Simulation summary

Calculations on PuP2S6 (P42/m) with HSE06 yield a calculated least direct gap of 1.38 eV.
With r²SCAN+DMFT at 600 K with J = 0.95 eV and a fixed double counting, paramagnetic, with an assumed rate for phonons, we obtain for Fe13Pt3 (Pm-3m) (j: 0.95, double counting: fixed, bands: r2scan, kelvin: 600) a paramagnet's resistivity at 600 K by DMFT of 89 μΩ cm and a paramagnet's Seebeck coefficient at 600 K by DMFT of 1 μV/K.
Calculations on C11H15N3OS (P-1) with r²SCAN+rVV10 yield a mean Bader basin volume (C) of 8.4 Å³, a mean Bader basin volume (H) of 6.5 Å³, a mean Bader basin volume (O) of 18.6 Å³, a mean Bader basin volume (N) of 16.9 Å³ and a mean Bader basin volume (S) of 25.2 Å³.
With r²SCAN with HSE06 band edges, we obtain for a native Ag interstitial (Ag_i) in tetragonal InAgS2 (defect formation energy minimized over growth conditions) a formation energy with Fermi level in mid gap of 0.62 eV.
With r2SCAN, we obtain for FeNb4Ta5 (P4/mmm) an elastic constant (C11) of 259 GPa, an elastic constant (C12) of 148 GPa, an elastic constant (C13) of 151 GPa, an elastic constant (C33) of 268 GPa, an elastic constant (C44) of 47.5 GPa and an elastic constant (C66) of 44.5 GPa.
Calculations on substitutional Zr on the Tb site (Zr_Tb) in alpha-Tb2S3 (4c position, (x, y, z) = (0.01, 0.25, 0.19), growth chemical potentials minimizing the defect's E_form) with r²SCAN with HSE06 band edges yield a formation energy with Fermi level in mid gap of -0.60 eV.
With PET-OMAD-S+D3(BJ) (machine-learned potential), we obtain for LiPbBi (P4/nmm) a lowest optical phonon at the zone centre (negative if imaginary) of 35.00 cm⁻¹.
With r²SCAN with HSE06 band edges, we obtain for a Te vacancy defect (v_Te) in Al2Cu2TeS3 (C2) a unpaired electrons (charge +2) of 0.00, a unpaired electrons (charge 0) of 0.00, a unpaired electrons (charge -1) of 1 and a unpaired electrons (charge -2) of 0.00.
Calculations on Sn (I41/amd) with r2SCAN yield a nearest neighbours (Sn–Sn) of 3.11 Å.
Calculations on CrPO5H (P-1) with r²SCAN+U yield a formation energy of -2.0 eV/atom.
With B1WC, we obtain for AlGaMgSe2TeS (P1) (67% unlike-species pairs, P1 ordering) a calculated band gap of 2.7 eV.
Calculations on CoCeRbO4 (P21/m) with HSE06 yield a calculated band gap of 3.2 eV.
With r²SCAN+rVV10 with HSE06 band edges, we obtain for the H interstitial (H_i) in SnTe (Pnma) (remark: further charges may be stable) a transition level above valence band (+1/-1) of 0.37 eV and a transition level below conduction band (+1/-1) of 0.09 eV.
Calculations on Al7InSb8 (F-43m) with Boltzmann equation in r²SCAN+rVV10 yield a ratio of the best direction's lattice thermal conductivity to the worst's at 300 K by the Boltzmann equation in r2SCAN of 1.00, a lattice thermal conductivity in its worst direction at 300 K by the Boltzmann equation in r2SCAN of 27.04 W/(m K), a mean width of the phonons, as a share of their frequency, at 300 K by the Boltzmann equation in r2SCAN of 0.29 % and a mean lattice thermal conductivity in r2SCAN with dispersion forces at 300 K of 27.0 W/(m K).
Calculations on LaYSc2 (Cmmm) with r2SCAN yield an absorption of a small sphere in water (400 to 700 nm) of 19 μm²/μm³ and an absorption of a small sphere in water (700 to 1350 nm) of 4.8 μm²/μm³.
Calculations on AlGa2Pd4Sc (R-3m) with r2SCAN yield a width of hyperbolic range of 0.00 eV and a mean interband ε2 from 800 to 2500 nm of 22.
Calculations on Pa4YS5 (I4/m) with r2SCAN yield a magnetisation of 0.044 T and a spin polarisation at Fermi level of 25 %.
With r2SCAN, we obtain for TaInCoS3 (P21/m) an elastic constant (C46) of 8.3 GPa.
Calculations on a random alloy of La2NiPt0.5Ti0.5O6 (P21/c) with r²SCAN+U yield a formation energy of -2.9 eV/atom.
Calculations on the (11-20) surface of Nd3CuSnS7 (P63) (ending in Nd over half a plane of Nd and 2 S) with r2SCAN yield a surface energy of 0.9 J/m2.
Calculations on AsSBr (P-1) with PET-OMat-S+D3(BJ) (machine-learned potential) yield a lowest optical phonon at the zone centre (negative if imaginary) of 61.29 cm⁻¹.
Calculations on TcLi2F6 (P-31m) with r2SCAN yield a nearest neighbours (Tc–F) of 1.95 Å and a nearest neighbours (Li–F) of 2.00 Å.
With HSE06, we obtain for a native Al interstitial (Al_i) in rhombohedral Al4C3 (remark: further charges may be stable) a transition level above valence band (+3/+2) of 1.02 eV, a transition level below conduction band (+3/+2) of 1.14 eV, a transition level above valence band (+2/+1) of 1.49 eV, a transition level below conduction band (+2/+1) of 0.67 eV, a transition level above valence band (+1/0) of 2.14 eV and a transition level below conduction band (+1/0) of 0.02 eV.
Calculations on InCu2Y3 (P4/mmm) with r2SCAN yield a nearest neighbours (Y–Cu) of 3.00 Å and a nearest neighbours (Y–In) of 3.27 Å.